First-principles data

We ran G0W0@HSE06 on cubic Cr4FeMgO8 (space group F-43m, cubic) and found that its least direct gap within one spin by G0W0 from HSE06 is 3.28 eV, its splitting of the conduction edge between the spins by G0W0 from HSE06 is 0.23 eV, its band gap by G0W0 from HSE06 is 3.28 eV and its splitting of the valence edge between the spins by G0W0 from HSE06 is 1.76 eV.